Simulation summary

La3Pd4Si2 in C2/m
functional: r²SCAN
elastic stiffness constant C11: 119 GPa
elastic stiffness constant C12: 77.6 GPa
elastic stiffness constant C13: 73.1 GPa
elastic stiffness constant C22: 147 GPa
elastic stiffness constant C23: 83.2 GPa
elastic stiffness constant C33: 117 GPa

Hf9SeW4 in P63/mmc, no. 194
functional: r²SCAN
shortest W–W distance: 2.72 Å
minimum hafnium–selenium bond distance d_min: 2.74 Å
minimum hafnium–tungsten bond distance d_min: 2.86 Å